* Ca₃LaSe₄ (No. 65): PET-OMAD-S (machine-learned potential) volume of the conventional unit cell (Z = 2) 413.2 Å³
* Cs2PaI2Br4 (C2/m): r2SCAN+rVV10 unit cell volume 723.1 Å³, number of atoms in the cell 18
* CaSn2As2 (R-3m): r2SCAN+rVV10 conventional cell volume (hexagonal axes) 388.9 Å³, number of formula units Z 3
* N₂TiZr (No. 166): PBEsol unit cell volume (hexagonal axes) 126.8 Å³, number of formula units Z 3
* LaMg₅ (No. 191): r²SCAN cell volume V 157.6 Å³, number of atoms in the cell 6, volume per atom 26.27 Å³
* CrB-type HfNi: r²SCAN unit cell volume 127.8 Å³, number of atoms in the cell 8, volume per atom 15.98 Å³
* Ga₃InN₄ (No. 8): revPBE volume of the conventional unit cell 211.4 Å³, number of formula units Z 2
* COTi₂ (No. 160): N12 cell volume (hexagonal axes) 116.2 Å³, number of atoms in the cell 12
* CeHf₂N₄ (No. 63): r2SCAN+rVV10 unit-cell volume 357.8 Å³, number of formula units Z 4, volume per atom 12.78 Å³
* CuRbSc₂Se₄ (No. 63): r2SCAN+rVV10 conventional cell volume (Z = 4) 749.8 Å³, volume per atom 23.43 Å³
* N₃PTi (No. 38): PBEsol unit cell volume (Z = 2) 127.4 Å³
* As₄MoNb₂Ta (No. 1): r²SCAN unit cell volume 137.1 Å³, number of atoms in the cell 8
* La3CuZn2CdSi2 (Amm2): PBEsol volume of the unit cell (18 atoms) 385.6 Å³
* thionyl fluoride (No. 14): HSE06+D3 unit-cell volume 533.4 Å³, number of atoms in the cell 32, volume per atom 16.67 Å³
* Ca₂ClF₃ (No. 160): PET-MAD-S 1.6 (machine-learned potential) volume of the unit cell (hexagonal axes, 18 atoms) 301.9 Å³, volume per atom 16.77 Å³
* Mg₆SeTe₅ (No. 12): PBEsol cell volume (Z = 2) 595.6 Å³
* CaRu2GeP (I4mm): SCAN volume of the conventional unit cell 167.8 Å³, number of atoms in the cell 10, volume per atom 16.78 Å³
* AgH₄Tl₃ (No. 44): r²SCAN conventional cell volume (Z = 2) 285.1 Å³
* Sc₂Se₂Te (No. 71): GAM unit cell volume (Z = 2) 286.5 Å³
* Pd2Si3 (P63/mmc): AM05 volume of the conventional unit cell 154.7 Å³, number of formula units Z 2, volume per atom 15.47 Å³
* GdFe2 (Fd-3m): rVV10+U (remark: not the ground state) unit cell volume (Z = 8) 391.3 Å³
* Rh₄Si₅ (No. 11): r²SCAN volume of the unit cell (18 atoms) 254.5 Å³
* CrCTe (Pmn21): PBE cell volume (6 atoms) 92.45 Å³
* CaCoGa₄Ni₂ (No. 166): PBEsol cell volume V (hexagonal axes) 368.0 Å³, number of formula units Z 3